At the r²SCAN+rVV10 level, Sr₂IrCu (R3m) shows a conventional cell volume (hexagonal axes, 12 atoms) of 365.8 Å³ and a volume per atom of 30.48 Å³.